r²SCAN run on AuFeY2 (No. 123) (remark: With all its spins parallel, the crystal lies 5.8 meV per spin above this order in r2SCAN, which is far less than in the model. So its spins don't follow the model, and none of these values can be relied on) finished: mean spins with what they induce (Fe) = 2.04 μB
r²SCAN run on FeAg2GeS4 (No. 121) finished: mean spins with what they induce (Fe) = 4 μB
r²SCAN run on MgNbTeO6 (P-31c) finished: mean spins with what they induce (Nb) = 0.34 μB, mean spins with what they induce (Te) = 0.62 μB
r2SCAN+U run on Ge2MoO6 (C2/c) finished: mean spins with what they induce (Mo) = 2 μB
r²SCAN run on RuMoP (No. 189) finished: mean spins with what they induce (Mo) = 0.59 μB
r²SCAN run on Pt2PdRh (No. 123) finished: mean spins with what they induce (Rh) = 0.56 μB, mean spins with what they induce (Pd) = 0.37 μB, mean spins with what they induce (Pt) = 0.22 μB
r2SCAN+U run on In4Eu (No. 12) finished: mean spins with what they induce (Eu) = 7.12 μB
r²SCAN run on IrHgCl6 (No. 5) finished: mean spins with what they induce (Ir) = 0.98 μB
r2SCAN+U+rVV10 run on Mn2SrCs3Br9 (No. 164) finished: mean spins with what they induce (Mn) = 5 μB
r²SCAN run on NiBaSe2 (No. 129) finished: mean spins with what they induce (Ni) = 1.13 μB
r²SCAN run on AuTi2ZrN (No. 123) finished: mean spins with what they induce (Ti) = 0.63 μB
r2SCAN+U run on Ca3Co2O7 (Cmc21) finished: mean spins with what they induce (Co) = 1 μB
r2SCAN+U run on Li2CoSi2O6 (Fdd2) finished: mean spins with what they induce (Co) = 3 μB
r2SCAN+U run on FeAg2SrF8 (No. 10) finished: mean spins with what they induce (Ag) = 0.50 μB, mean spins with what they induce (Fe) = 5 μB
r²SCAN run on Cr2N (chromium heminitride) (No. 141) finished: mean spins with what they induce (Cr) = 2.82 μB
r²SCAN run on PdPt2F9 (C2) finished: mean spins with what they induce (Pd) = 1 μB